Hf$_2$Te$_7$ (space group P2$_1$/m)
functional: r2SCAN+D4
magnetic moment: 0.00 μB per atom

Cd$_{26}$NaSe$_{26}$At (space group F$\bar{4}$3m)
functional: HSE06
magnetic moment: 0.00 μB per atom

WRu (space group P-3m1)
functional: r2SCAN
magnetic moment: 0.00 μB per atom

Zn$_3$Th (space group P6$_3$/mmc)
functional: r2SCAN
magnetic moment: 0.00 μB per atom

Sn$_3$S$_5$ (space group Pm)
functional: r2SCAN+rVV10
magnetic moment: 0.00 μB per atom

CuNiCo$_4$ (space group P3m1), (11$\bar{2}$0) facet, 4.9 Å thick film
functional: SOGGA
magnetic moment: 1.28 μB per atom

PaNiBaS$_3$ (space group Cmcm)
functional: r2SCAN
magnetic moment: 0.00 μB per atom

Si$_3$PON$_5$ (space group P1)
functional: r2SCAN
magnetic moment: 0.00 μB per atom

Li5BiS4 (space group P2/m)
functional: r2SCAN+D4
magnetic moment: 0.00 μB per atom

Mo$_{12}$CoZn$_7$Cd$_4$O$_{48}$ (space group P1)
functional: r2SCAN+U
remark: the magnetic order is undecided
magnetic moment: 0.04 μB per atom

GaBe$_2$CuSe$_4$ (space group I$\bar{4}$2m)
functional: r2SCAN
magnetic moment: 0.00 μB per atom

AlInMnTe$_4$ (space group I$\bar{4}$)
functional: r2SCAN+rVV10
magnetic moment: 0.00 μB per atom